Within GGA-PBEsol, orthorhombic Fe14AlPb (space group Cmmm) (remark: another spin order may be lower) is found to have a total spin moment of 30.60 μB/formula unit.
Within HSE, trigonal DyFe2O6 (space group P-31m) is found to have a magnetic moment of 0.00 μB per formula unit.
Within LDA, cubic RuFeNiAl (space group F-43m) is found to have a magnetic moment per formula unit of 3.88 μB.
trigonal V3S5Se (space group P3m1) was studied in TM (remark: another spin order may be lower), where its magnetic moment per formula unit equals 2.62 μB.
cubic Rh2Sb (space group Fm-3m) was studied in r²SCAN, where its total magnetic moment per formula unit equals 0.00 μB.
rhombohedral calcium bromide (space group R-3m) was studied in r²SCAN+rVV10, where its magnetic moment equals 0.00 μB/formula unit.
CaBeVN3 (space group P21) was studied in r²SCAN, where its net moment equals 0.00 μB/formula unit.
tetragonal CsHgCl3 (space group P4/mmm) was studied in r²SCAN+rVV10, where its total magnetic moment per formula unit equals 0.00 μB.
Within MVS, trigonal Mn2Hg2SeTe3 (space group P3m1) (remark: not the ground state) is found to have a net magnetisation per formula unit of 10.00 μ_B.
Within r²SCAN, cubic Fe7Pt (space group Im-3m) is found to have a magnetic moment of 19.8 μB per formula unit.
cubic LiMg31O32 (space group Pm-3m) was studied in r²SCAN, where its magnetic moment per formula unit equals 0.00 μB.
Cu2Mn3(AsO4)3 (space group C2/c) was studied in r²SCAN+U (remark: the magnetic order is undecided), where its net magnetic moment equals 14.0 μB per formula unit.
hexagonal Sc3Ti3FeBi2 (space group P-62m) was studied in LDA, where its net moment equals 0.01 μB/formula unit.
Within r²SCANh, GdAgO2 (space group P63/mmc) (remark: other calculations of this phase find no net moment) is found to have a net magnetisation per formula unit of 7.0 μ_B.
Within r²SCAN, orthorhombic MoGaB (space group Pmma) is found to have a total spin moment of 0.00 μB per formula unit.
Within HSEsol, rhombohedral InGaCuO4 (space group R3m) is found to have a magnetic moment of 1.00 μB/formula unit.